- amorphous W0.53Ta0.05B0.37N0.05: DFT (r2SCAN) (remark: a learned potential made the glass; this method failed its lab check) thermal conductivity (electron + phonon) at 600 K 8.91 W/m·K
- amorphous Cu0.46Zr0.46Al0.08: DFT (r2SCAN) (remark: a learned potential made the glass; this method failed its lab check) thermal conductivity (electron + phonon) at 100 K 1.89 W/m·K, thermal conductivity (electron + phonon) at 150 K 2.67 W/m·K, thermal conductivity (electron + phonon) at 200 K 3.42 W/m·K, thermal conductivity (electron + phonon) at 250 K 4.15 W/m·K, thermal conductivity (electron + phonon) at 400 K 6.35 W/m·K, thermal conductivity (electron + phonon) at 500 K 7.82 W/m·K
- amorphous Ni–W–B–P (40 at.% Ni, 30 at.% W, 20 at.% B and 10 at.% P): DFT (r2SCAN) (remark: a learned potential made the glass; this method failed its lab check) thermal conductivity (electron + phonon) at 600 K 8.58 W/m·K
- amorphous Zr0.62Si0.38: DFT (r2SCAN) (remark: a learned potential made the glass; this method failed its lab check) thermal conductivity (electron + phonon) at 100 K 1.51 W/m·K, thermal conductivity (electron + phonon) at 150 K 2.13 W/m·K, thermal conductivity (electron + phonon) at 200 K 2.73 W/m·K, thermal conductivity (electron + phonon) at 250 K 3.31 W/m·K, thermal conductivity (electron + phonon) at 400 K 5.05 W/m·K, thermal conductivity (electron + phonon) at 500 K 6.22 W/m·K